DFT results

YAuGa2 (Cmcm) by r²SCAN -> modulus of rigidity 46.8 GPa, modulus of elasticity in tension 121 GPa, ν 0.30, crystal density 9.26 g/cc, B 99.5 GPa, universal anisotropy factor A_U 0.61
Ru2YCP (No. 63) by r²SCAN -> modulus of rigidity 86.7 GPa, modulus of elasticity in tension 228 GPa, ν 0.31, crystal density 7.62 g/cc, B 202 GPa, universal anisotropy factor A_U 0.24